First-principles data

According to r²SCAN, YRh₄Sn₃ intermetallic (R3̄m) has an E_form of -0.59 eV atom⁻¹.
According to r²SCAN, the calcium zirconium carbide CaZr₅C₃ (P1) has an E_form of -0.68 eV atom⁻¹.
At the r²SCAN level, open-framework Si (Si24) (Cmcm) shows an E_form of 0.05 eV atom⁻¹.
At the r²SCAN level, CaAl₂GeO₆ (R3̄) shows an E_form of -2.88 eV atom⁻¹.
According to r²SCAN+rVV10, C14H20O5 (P21) has an E_form of -0.32 eV atom⁻¹.
At the r²SCAN level, the indium hafnium fluoride In₂HfF₁₁ (Ibam) shows an E_form of -2.98 eV atom⁻¹.
At the SCAN level, NaLiTa2S4 (P-3m1) (remark: doubtful: it includes the strain energy of another functional's geometry) shows an E_form of -1.40 eV atom⁻¹.
At the r²SCAN+rVV10 level, (SCl₃)(ICl₄) (P2₁/c) shows an E_form of -0.37 eV atom⁻¹.
According to GGA-PBEsol, Ca3EuBi2Sb4 (Cm) has an E_form of -0.77 eV atom⁻¹.
At the r²SCAN+rVV10 level, K4NaCe3Se8 (R-3m) shows an E_form of -1.79 eV atom⁻¹.
According to MACE-MPA-0 (machine-learned potential), Zr₃CoPtNiAl₃ (P6̄) has an E_form of -0.77 eV atom⁻¹.
At the r²SCAN+rVV10 level, Tl₄ICl₃ (Cmmm) shows an E_form of -1.04 eV atom⁻¹.
At the r²SCAN level, Sn2P2S6 (Pc) shows an E_form of -0.41 eV atom⁻¹.
According to optB88-vdW, SrAu2Ga2 (Fddd) (remark: doubtful: it includes the strain energy of another functional's geometry) has an E_form of -0.52 eV atom⁻¹.
At the HSE level, Ru₃Cu₂ intermetallic (R3̄m) shows an E_form of 0.29 eV atom⁻¹.
According to MACE-MPA-0 (machine-learned potential), Ni₂Pd₂Au₃In₂ intermetallic (P1) (P1 ordered phase) has an E_form of -0.19 eV atom⁻¹.
According to r²SCAN+rVV10, molybdenum borocarbide (Amm2) has an E_form of 0.06 eV atom⁻¹.
At the r²SCAN level, the calcium zinc oxide CaZnO₂ (Pnma) shows an E_form of -2.39 eV atom⁻¹.
According to r²SCAN, Ba2SrGe12O27 (C2) has an E_form of -2.09 eV atom⁻¹.
According to GGA-PBEsol, the yttrium gallium nitride Y₃GaN (Pm3̄m) has an E_form of -1.08 eV atom⁻¹.
At the r²SCAN+rVV10 level, the radium tantalum selenide RaTa₂Se₄ (Pbcm) shows an E_form of -1.27 eV atom⁻¹.
At the r²SCAN level, the strontium cadmium oxide SrCd₄O₅ (I4/m) shows an E_form of -1.60 eV atom⁻¹.
According to r²SCAN, Ir₄PtAl₅ intermetallic (P4/mmm) has an E_form of -1.02 eV atom⁻¹.
At the AM05 level, Hf₂PdPt₃ intermetallic (P4mm) (remark: doubtful: it includes the strain energy of another functional's geometry) shows an E_form of -0.97 eV atom⁻¹.